First-principles data

We ran HSE06 on Na substituting for Li (4-fold site) in K2Li3I5 (space group C2/m) (1 in 9) and found that its a-axis length is 15.72 Å, its unit-cell edge length b is 4.608 Å, its lattice constant c is 11.32 Å, its average of the 4 shortest interatomic distances from the doping site is 3.065 Å and its per-atom volume change ΔV/V0 is 1.755 %.
We ran PET-OMat-S (machine-learned potential) on ZrPt2 (space group I4/mmm) and found that its c44 is 61.43 GPa and its VRH Poisson's ratio is 0.362.